Calculated properties

At the PBE+U level, BaEu2Zr2Te7 (Cccm) shows a cell volume (48 atoms) of 1763 Å³ and a volume per atom of 36.73 Å³.
According to PET-OMat-S (machine-learned potential), Cd3Pb2Sn3S8 (Pmm2) has a cell volume (Z = 1) of 392.8 Å³.
According to PBEsol, Sc4RhNi2 (R-3m) has a cell volume (hexagonal axes) of 364.6 Å³, a number of atoms in the cell of 21 and a volume per atom of 17.36 Å³.
According to PBE+D3(BJ), ZnGeS3 (R3m) has a cell volume (hexagonal axes, 15 atoms) of 281.6 Å³.
According to MACE-MPA-0 (machine-learned potential), MnB4 (Pnnm) has a cell volume (Z = 2) of 72.45 Å³ and a volume per atom of 7.245 Å³.
At the vdW-DF-C09 level, NbOS (Cmmm) shows a cell volume of 183.2 Å³ and a number of atoms in the cell of 12.
According to r²SCAN+U, Fe2O3 (C2/m) has a cell volume of 451.6 Å³ and a number of formula units Z of 8.
According to HSE06, AlSiS (R-3m) has a cell volume (hexagonal axes, 18 atoms) of 414.7 Å³.
According to PBE, orthorhombic ZnSiN2 (Pna21) has a cell volume (Z = 4) of 169.1 Å³.
According to MACE-MPA-0 (machine-learned potential), Zr2TiNi (P4mm) has a cell volume of 72.81 Å³, a number of atoms in the cell of 4 and a volume per atom of 18.20 Å³.
According to GFN1-xTB (tight binding), Ga3PAs2 (Imm2) has a cell volume of 281.9 Å³ and a number of formula units Z of 2.
At the LAK level, δ-HfN shows a cell volume of 94.19 Å³, a number of formula units Z of 4 and a volume per atom of 11.77 Å³.
According to r2SCAN, CuInSn (R-3m) has a cell volume (hexagonal axes) of 384.6 Å³ and a number of atoms in the cell of 18.
According to MACE-MPA-0 (machine-learned potential), CaAuAg3 (I4mm) has a cell volume of 224.3 Å³ and a number of formula units Z of 2.
According to r2SCAN, TaMo3 (P4/mmm) has a cell volume (4 atoms) of 64.76 Å³.
At the rVV10 level, Zr2SSeTe2 (P3m1) shows a cell volume of 166.5 Å³ and a number of formula units Z of 1.
At the PET-OMAD-S (machine-learned potential) level, ZnGa2S4 (Ama2) shows a cell volume (Z = 4) of 572.9 Å³.
According to PBE, CsLi4GaO4 (C2221) has a cell volume of 512.8 Å³ and a number of formula units Z of 4.
At the r2SCAN level, CrMn22C6 (Fm-3m) shows a cell volume (Z = 4) of 1217 Å³ and a volume per atom of 10.49 Å³.
At the PBE level, Er2MnB2 (P42/mnm) shows a cell volume of 319.0 Å³ and a number of atoms in the cell of 20.
At the r2SCAN level, CaLaNi2Si4 (Amm2) shows a cell volume of 278.1 Å³, a number of atoms in the cell of 16 and a volume per atom of 17.38 Å³.
At the PBEsol level, VTa4 (R-3m) shows a cell volume (hexagonal axes, 15 atoms) of 251.7 Å³.
At the SevenNet-0 (machine-learned potential) level, AgCu3 (Imma) shows a cell volume of 214.2 Å³ and a number of atoms in the cell of 16.
At the vdW-DF3-opt2 level, Fe2MnGa (Fm-3m) shows a cell volume (Z = 4) of 179.7 Å³ and a volume per atom of 11.23 Å³.
At the r2SCAN level, MnRhGe (Ima2) shows a cell volume (Z = 12) of 528.8 Å³.
At the PET-OMat-S (machine-learned potential) level, Co2Cu5 (C2/m) shows a cell volume (14 atoms) of 161.3 Å³.
According to PET-OMat-S (machine-learned potential), rock-salt PbTe (Fm-3m) has a cell volume (Z = 4) of 284.0 Å³ and a volume per atom of 35.49 Å³.
According to PBEsol, Sn3Ge5 (Pm) has a cell volume (16 atoms) of 433.4 Å³ and a volume per atom of 27.09 Å³.
At the r2SCAN level, Sr3Mn2O6 (I4/mmm) shows a cell volume of 293.0 Å³, a number of atoms in the cell of 22 and a volume per atom of 13.32 Å³.
At the r²SCAN+rVV10 level, CsNbMo2S6 (P-6) shows a cell volume of 1928 Å³, a number of atoms in the cell of 80 and a volume per atom of 24.10 Å³.
At the PET-OMAD-S (machine-learned potential) level, PtPdGe2 (Pmc21) shows a cell volume (8 atoms) of 128.0 Å³ and a volume per atom of 16.00 Å³.
At the PET-MAD-S 1.6 (machine-learned potential) level, In4As3Bi (Amm2) shows a cell volume of 491.2 Å³ and a number of formula units Z of 2.